Computed values

Hf3LiN4 (space group I-43m) | DFT (r2SCAN) | second-highest principal plasma energy divided by the highest: 1 | solar absorptance α_s (flat surface): 60 % | visible light transmittance of a film 200 nm thick: 20 % | −Re(ε)/Im(ε) at a wavelength of 555 nm: 0.00 | reflectance at 555 nm: 11 % | difference in %R between polarizations (λ = 555 nm): 0 points
CsNb4O6 (space group P4/mmm) | r²SCAN, from the optical spectrum | plasma frequency of the conduction electrons: 3.30 eV
Am2ClO2 (space group P-3m1) | DFT (r2SCAN) | net magnetic moment μ: 2.60 Bohr magnetons per atom
RbPdAuCl6 (space group Cm) | r²SCAN+rVV10 | electric field gradient (EFG) V_zz at rubidium nuclei: -1.24 ×10²¹ V/m² | asymmetry parameter of the electric field gradient at Rb: 0.75 | absolute value of eQV_zz/h at the rubidium nucleus: 4.01 MHz | Rb NQR frequency ν_NQR (highest line): 2.19 MHz